Computed values

1. CaRuSi2 (P21/m): r²SCAN elastic stiffness constant C11 214 GPa, elastic stiffness constant C12 71.6 GPa, elastic stiffness constant C13 73.8 GPa, elastic stiffness constant C22 180 GPa, elastic stiffness constant C23 83.2 GPa, elastic stiffness constant C33 197 GPa
2. CuZnSnO₄ (#74): r2SCAN shifted to the HSE06 gap refractive index along the a axis at 589 nm 2.10, refractive index along the b axis at 589 nm 2.10, RI at 589 nm (along c) 1.99
3. MnNb2N3 (Cmcm): r²SCAN maximum magnetic moment on an individual atom 3.83 Bohr magnetons, μ_0M_s 0.00 T, abs((N_↑ − N_↓)/(N_↑ + N_↓)) at EF 0.00 %, ferromagnetic stabilization energy relative to the lowest competing magnetic order -118 meV per magnetic atom
4. PdBe₄Al (#216): r²SCAN absorptive part of the interband relative permittivity at 3 eV 17, absorptive part of the interband relative permittivity at 5 eV 10
5. SrRu₀.₂₅Mo₀.₇₅O₃ (#123), chemically disordered alloy: HSE06 calculated Eg 0.00 eV
6. Cr₄Ru (#87): r²SCAN E_form 0.08 eV per atom
7. SrCu₃Ru₄O₁₂ (#204): r²SCAN site-averaged Cu spin moment (incl. induced contributions) 0.51 Bohr magnetons, site-averaged Ru spin moment (incl. induced contributions) 1.63 Bohr magnetons
8. MgCdS₂ (#115): r²SCAN (remark: signs depend on the cell's orientation) electronic contribution to the Pockels coefficient r51 1.25 pm/V, electronic contribution to the Pockels coefficient r13 1.24 pm/V
9. Cd5TeS4 (I-4m2): GW (G0W0 from r2SCAN) calculated lowest direct bandgap 1.72 eV, spectral weight of the quasiparticle peak at the VBM 0.77, quasi-particle pole strength at the conduction band bottom 0.80, bandgap calculated with spin–orbit coupling (SOC) 1.53 eV, calculated min. direct gap (incl. SOC) 1.53 eV; vs experimental value: CdS0.8Te0.2 (alloy, wurtzite, P63mc): optical gap = 2.0 eV (film, direct allowed transition, optical transmission)
10. wurtzite GaP, Ga-on-P antisite defect (Ga_{P}): r2SCAN with HSE06 band edges PL FWHM (300 K, hole capture, initial charge -2) 0.26 eV
11. AlN, complex of Ca on the Al site and Ga on the Al site (Ca_{Al}–Ga_{Al}): HSE06 association energy for Fermi level at the valence band maximum (energy cost of separating the pair) 0.02 eV, association energy for Fermi level in the middle of the gap (energy cost of separating the pair) -0.04 eV, association energy for Fermi level at the conduction band minimum (energy cost of separating the pair) -0.04 eV, association energy for neutral pair from neutral constituents (energy cost of separating the pair) 0.01 eV
12. GaBP₂ (#115), 4 GPa: MGGAC calculated minimum vertical band gap 1.373 eV
13. Ca₂MgPd₅Ga₂ (#127): r²SCAN σ_abs/V for a small spherical nanoparticle in water at λ = 400–700 nm 28 μm²/μm³, σ_abs/V for a small spherical nanoparticle in water at λ = 700–1350 nm 4.6 μm²/μm³
14. Rb₂LaCeO₄ (#10): r2SCAN+U ΔE_hull 0.0 meV/atom, density 5.48 g/cm3
15. Ba₂Fe₂OS₂F₂ (#139), carriers: holes: HSE06 with spin-orbit coupling where it matters, averaged at 300 K, over all directions (remark: without spin-orbit coupling) HSE06 mean hole effective mass mh* 7.98 m₀
16. Hf₅Pd₉P₇ (#38): r²SCAN Hf 5d orbital occupancy per atom 3.1, barycentre of the filled part of the Hf 5d band referenced to the Fermi energy -3.48 eV, Pd 4d orbital occupancy per atom 9.2, barycentre of the filled part of the Pd 4d band referenced to the Fermi energy -3.73 eV, P 3p orbital occupancy per atom 3.7, barycentre of the filled part of the P 3p band referenced to the Fermi energy -4.80 eV
17. Bi₂InTe₃ (#12): r2SCAN+rVV10 E_form -0.19 eV per atom
18. monolayer WTeSe stacked on monolayer W₀.₅Mo₀.₅Se₂: r2SCAN+rVV10 with HSE06 band edges conduction-band edge of WTeSe above that of W0.5Mo0.5Se2 -0.221 eV
19. amorphous Hf83Lu17 oxynitride with 50% N: r2SCAN+rVV10 (remark: a learned potential made the glass; this method failed its lab check; its conductivities tend to be low) Allen-Feldman thermal conductivity at 100 K 0.423 W/m·K, Allen-Feldman thermal conductivity at 150 K 0.563 W/m·K, Allen-Feldman thermal conductivity at 200 K 0.671 W/m·K, Allen-Feldman thermal conductivity at 250 K 0.752 W/m·K, Allen-Feldman thermal conductivity at 400 K 0.884 W/m·K, Allen-Feldman thermal conductivity at 500 K 0.926 W/m·K
20. SrHg(110) [Pm3̄m] with a SrTl(110) [Pm3̄m] overlayer: r2SCAN+rVV10 work per unit area to separate the interface into two free surfaces 1.39 J/m2, shortest distance across the interface 3.44 angstrom, ΔΦ (SrTl relative to SrHg) 0.232 eV
21. Sr₂Rh₅Ga₄ (#69): r²SCAN dNN(Rh–Ga) 2.42 angstrom, dNN(Sr–Ga) 3.34 angstrom
22. LaCoIn₂ (#63): r²SCAN ρλ along the worst axis 27.7 ×10⁻¹⁶ Ω m²
23. Fe₇Ni (#229): r²SCAN E_form -0.05 eV per atom
24. Sc₄In₃Sn (#25): r²SCAN bandgap calculated with spin–orbit coupling (SOC) 0.00 eV
25. K2ThF6 (P-62m): r²SCAN electric field gradient (EFG) Vzz at potassium nuclei 2.04 ×10²¹ V/m², η of the EFG at K 0.00, K quadrupolar coupling constant CQ (absolute value) 2.97 MHz, highest-frequency K NQR line 1.48 MHz, electric field gradient (EFG) Vzz at thorium nuclei -6.94 ×10²¹ V/m², η of the EFG at Th 0.00
26. Ru₅Sn₇ (#107): r²SCAN dNN(Ru–Sn) 2.60 angstrom
27. TlB₃O₅ (#15): r²SCAN average QTAIM atomic volume of Tl 27.1 Å3, average QTAIM atomic volume of B 1.3 Å3, average QTAIM atomic volume of O 13.4 Å3
28. 2H-SnS₂ (#164), S-site vacancy (V_{S}), Δμ at the growth limit of lowest defect ΔHf: r2SCAN+rVV10 with HSE06 band edges (remark: further charges may be stable) formation energy for EF in the middle of the band gap 1.29 eV
29. SrAg₂Zn₉ (#166): r²SCAN electric field gradient (EFG) Vzz at strontium nuclei 1.38 ×10²¹ V/m², η of the EFG at Sr 0.00, Sr quadrupolar coupling constant CQ (absolute value) 10.2 MHz, highest-frequency Sr NQR line 1.69 MHz, electric field gradient (EFG) Vzz at silver nuclei -0.11 ×10²¹ V/m², η of the EFG at Ag 0.00
30. TiMo₂NiP₄ (#164): r²SCAN average QTAIM atomic volume of Ti 9.8 Å3, average QTAIM atomic volume of Mo 13.7 Å3, average QTAIM atomic volume of Ni 9.7 Å3, average QTAIM atomic volume of P 16.5 Å3
31. Cs2TiNb6O18 (P-3m1): r²SCAN Ti quadrupolar coupling constant CQ (absolute value) 0.986 MHz, highest-frequency Ti NQR line 0.211 MHz, electric field gradient (EFG) Vzz at niobium nuclei -2.64 ×10²¹ V/m², η of the EFG at Nb 0.39, Nb quadrupolar coupling constant CQ (absolute value) 20.5 MHz, highest-frequency Nb NQR line 3.37 MHz
32. GeF2 (P212121): r2SCAN+rVV10 phonon contribution to the Helmholtz free energy (T = 50 K) 39 meV/atom, phonon contribution to the Helmholtz free energy (T = 100 K) 35 meV/atom, phonon contribution to the Helmholtz free energy (T = 200 K) 17 meV/atom, phonon contribution to the Helmholtz free energy (T = 298 K) -11 meV/atom, phonon contribution to the Helmholtz free energy (T = 600 K) -139 meV/atom, phonon contribution to the Helmholtz free energy (T = 1000 K) -366 meV/atom